DFT results

RbK2ScCl6 in R-3, uniaxial strain ∥ [11-20]: +0.5%
functional: r²SCAN
total (electronic + ionic) dielectric constant: 6

Bi4Te3S3 in R3m
functional: r2SCAN and r2SCAN+rVV10
total (electronic + ionic) dielectric constant: 66

Sr5Ge2N6 in C2/c
functional: r²SCAN
total (electronic + ionic) dielectric constant: 25

CaHfGeO$_5$ in C2/c, No. 15, +1% biaxial strain in the (001) plane
functional: PBEsol
total (electronic + ionic) dielectric constant: 22

Zn$_8$(NH$_2$)$_8$ClF$_7$ in P1, No. 1
functional: r²SCAN
total (electronic + ionic) dielectric constant: 6

La$_2$SeS$_2$ in P$\bar{3}$m1, No. 164
functional: r2SCAN and r2SCAN+rVV10
total (electronic + ionic) dielectric constant: 16

Zn2Si2PAs3 in C2, +3% biaxial strain in the (001) plane
functional: r²SCAN
total (electronic + ionic) dielectric constant: 13

Mg$_4$S$_2$SeTe in P3m1, No. 156, -2% biaxial strain in the (0001) plane
functional: PBEsol
remark: doubtful
total (electronic + ionic) dielectric constant: 7

SrIn$_2$P$_2$ in R$\bar{3}$m, No. 166
functional: r2SCAN and r2SCAN+rVV10
total (electronic + ionic) dielectric constant: 16

Be$_2$Cd$_2$SeS$_3$ in Pm, No. 6
functional: PBEsol
total (electronic + ionic) dielectric constant: 9

Ba$_2$TiSnO$_6$ in Fm$\bar{3}$m, No. 225, -0.75% biaxial strain in the (001) plane
functional: PBEsol
total (electronic + ionic) dielectric constant: 30

La$_3$CuO$_6$ in P2/m, No. 10
functional: r²SCAN
total (electronic + ionic) dielectric constant: 18